First-principles data

Calculations on the osmium selenide OsSe2 (Pa-3, cubic) with DFT-r2SCAN yield a phonon free energy at 50 K of 37 meV/atom, a phonon free energy at 100 K of 35 meV/atom, a phonon free energy at 200 K of 20 meV/atom, a phonon free energy at 298 K of -4 meV/atom, a phonon free energy at 600 K of -121 meV/atom and a phonon free energy at 1000 K of -336 meV/atom.
With DFT-HSE06, we obtain for the manganese gold iodide MnAu2I4 (I-42m, tetragonal) a magnitude of the largest Mn magnetic moment within atomic spheres of 4.53 μ_B.
With DFT-r2SCAN, we obtain for a (11-20) slab of CuPt-ordered Ga0.5Al0.5As a surface energy of 0.79 J m-2.
With DFT-HSE06, we obtain for Ba6IrNi3O18Sc2 (R-3m, rhombohedral) a calculated VBM–CBM gap of 1.93 eV.
With r2SCAN+rVV10, we obtain for RbK2Cu3P2 (R-3m) (+2.25% uniaxial strain along [11-20]) a calculated VBM–CBM gap of 1.36 eV.
Calculations on the actinium iron tin oxide Ac2FeSnO6 (P2_1/c, monoclinic) with r2SCAN+U yield a number of electrons in occupied 3d states per Fe atom of 6.1, a normalized first moment of the occupied Fe 3d projected density of states about the VBM of -3.44 eV, a number of electrons in occupied 6d states per Ac atom of 1.1, a normalized first moment of the occupied Ac 6d projected density of states about the VBM of -4.09 eV, a number of electrons in occupied 5f states per Ac atom of 0.4 and a normalized first moment of the occupied Ac 5f projected density of states about the VBM of -3.75 eV.
With AM05, we obtain for galena (PbS) (+1% biaxial (110) strain at constant perpendicular cell length) a strain energy of 2.200 meV/atom and a mean in-plane stress σ∥ (positive = tensile) of 1.310 GPa.
Calculations on electrons in potassium gold chloride KAuCl4 (P2_1/c, monoclinic) with r2SCAN + SOC yield a thermoelectric power (TEP) at room temperature with doping of 1e+18 per cubic centimetre of -541 μV/K, a thermoelectric power (TEP) at room temperature with doping of 1e+19 per cubic centimetre of -348 μV/K and a thermoelectric power (TEP) at room temperature with doping of 1e+20 per cubic centimetre of -185 μV/K.
With r2SCAN+rVV10, we obtain for CsLaSe4 (P4/nbm) a ΔE(VB1–VB2) of 0.40 eV.
With r2SCAN+rVV10, we obtain for AuAlTe2 (Ibam) a bulk modulus of 24 GPa.
With r2SCAN+SOC, we obtain for C2MgPTi4 (P-6m2, hexagonal) an E_form of -0.85 eV per atom.
Calculations on RbGaIn2Cl6 (R3) with DFT-HSE06 (remark: without LO-TO splitting) yield an ω_max(Γ) of 283 1/cm.
With DFT-HSE06, we obtain for Ta4ReWMnCr (Pm) (2 + 2 superlattice) a density of electronic states g(E) within roughly 0.4 eV on either side of the Fermi level of 0.483 states/eV per atom.
With r2SCAN+rVV10, we obtain for the cesium sodium yttrium chloride CsNaYCl5 (C2/c, monoclinic) a mean net atomic charge of Cs from Bader analysis of 0.88 e, a mean net atomic charge of Na from Bader analysis of 0.89 e, a mean net atomic charge of Y from Bader analysis of 2.19 e and a mean net atomic charge of Cl from Bader analysis of -0.79 e.
Calculations on Zr4AsP2 (Cmcm) with DFT-r2SCAN yield an arsenic electric field gradient (Vzz) of 9.70 ×10²¹ V/m², an asymmetry parameter of the electric field gradient at As of 0.43, a size of the As NMR quadrupolar coupling CQ of 72.9 MHz, a max. NQR freq. (As) of 37.6 MHz, a phosphorus electric field gradient (Vzz) of -1.70 ×10²¹ V/m² and an asymmetry parameter of the electric field gradient at P of 0.28.
Calculations on the cobalt tantalum selenide CoTaSe2 (P2_1/c, monoclinic) with r2SCAN+rVV10 yield an abs(m_spin) on Co (SOC) of 1.17 μ_B.
Calculations on C16H15NO3 (P-1, triclinic) with r2SCAN+rVV10 yield a calculated VBM–CBM gap of 3.52 eV.
Calculations on a F dopant on a Te site in Ag2CdSe2SiTe2 (C2, monoclinic) (under the most favorable growth conditions for the defect) with r2SCAN+rVV10 with HSE06 band edges yield a ΔHf (EF = E_VBM + Eg/2) of 1.36 eV.
With DFT-r2SCAN, we obtain for the tin niobium oxide Sn2Nb2O7 (C2/m, monoclinic) (remark: has imaginary modes) a largest imaginary phonon frequency of -37 1/cm, a maximum phonon frequency of 858 1/cm and an ωLO,max at Γ of 855 1/cm.
With DFT-r2SCAN, we obtain for C4O4Pb (I4_1/amd, tetragonal) a formation energy relative to the convex hull of 366 meV/atom, a cohesive energy Ec of 5.65 eV per atom, a density of 3.78 g/cm3 and an E_form (SOC) of -0.649 eV per atom.
Calculations on As2Rb2Se6U (C2/m, monoclinic) with r2SCAN+rVV10 yield a formation energy relative to the convex hull of 123 meV/atom, a cohesive energy Ec of 3.55 eV per atom, a density of 4.76 g/cm3 and an E_form (SOC) of -0.845 eV per atom.
With DFT-r2SCAN, we obtain for ZrCr2MnO8 (Cm) (on the lattice of TiCr2MnO8) a maximum spin magnetic moment on a single atom of 2.457 μ_B.
Calculations on BaCaZnBi2 intermetallic (Cmc2_1, orthorhombic) (for T = 600 K) with r2SCAN+rVV10 yield a κ_lat (a axis) of 1.0 W/m·K, a b-direction phonon thermal conductivity kph of 0.74 W/m·K and a lattice thermal conductivity along the c axis of 0.60 W/m·K.
Calculations on Fe0.65Co0.18Nb0.17 metallic glass with DFT-r2SCAN (remark: a learned potential made the glass) yield a density of 8.11 g/cm3.